Calculated properties

1. Ti3P-type Ta₃Ge: r²SCAN density ρ 14.82 g/cm^3, decomposition energy (negative if stable) -39 meV per atom, atomization energy per atom 7.27 eV/atom, D(E_F) 0.47 per eV per atom; vs experiment: Ta3Ge (Fe3P type, I-4): density 14.83 g/cm³ (X-ray density, X-ray powder diffraction)